First-principles data

At the DFT (r2SCAN) level, Ti3Ga2 (space group #139) shows a calculated E_gap of 0.0 eV.

At the r2SCAN+U level, Pr4V5Si4O22 (space group #2) shows a net magnetic moment excluding 4f moments of 9 μB per formula unit and a magnetization μ₀M without 4f moments of 0.25 T.

According to MACE-MPA-0 (machine-learned potential), CoNi3SiGe (space group #156) has an isotropic shear modulus μ (Hill approximation) of 44.84 GPa, a Young's modulus E in the Hill approximation of 124.6 GPa, a C11 of 287.6 GPa, a C12 of 207.3 GPa, a C13 of 101.5 GPa and a C33 of 305.2 GPa.

According to hybrid DFT (HSE06), RbCo2PdBr8 (space group P-1) has a calculated E_g^dir of 1.15 eV.